Simulation summary

Task: estimate the r²SCAN+D3(BJ) result for hexagonal ScHAt2 (space group P63/mmc).
Answer: unit cell volume 205.2 Å³, number of formula units Z 2 and volume per atom 25.65 Å³

Q: What does MACE-MPA-0+D3(BJ) (machine-learned potential) give for rhombohedral Hf2AlNaO6 (space group R3)?
A: The cell volume (hexagonal axes, 30 atoms) is 344.3 Å³.

Task: estimate the DFT-r2SCAN result for orthorhombic GeSe.
Answer: unit-cell volume (8 atoms) 198.2 Å³

Task: estimate the MACE-MPA-0+D3(BJ) (machine-learned potential) result for monoclinic ordered Hf0.5Ti0.5NCl (space group P21/m).
Answer: cell volume (12 atoms) 216.6 Å³

Q: What does r²SCAN+D3(BJ) give for triclinic C8H6N2O2Se4 (space group P-1)?
A: The unit cell volume is 287.3 Å³ and the number of atoms in the cell is 22.

Task: estimate the r²SCAN+rVV10 result for L10-ordered FePt (remark: not the ground state).
Answer: unit cell volume 27.67 Å³ and number of formula units Z 1

Q: What does DFT-PBEsol give for Na2HOCl (space group P21/m)?
A: The cell volume V is 150.2 Å³ and the number of atoms in the cell is 10.

Task: estimate the r²SCAN+D3(BJ)-ATM result for Ruddlesden-Popper ZrBa2O4.
Answer: volume of the unit cell 235.5 Å³, number of atoms in the cell 14 and volume per atom 16.82 Å³